Au-Sn compound AuSn (space group P2₁/m, No. 11) / rev-vdW-DF2 / unit cell volume (Z = 2) 89.13 Å³ / volume per atom 22.28 Å³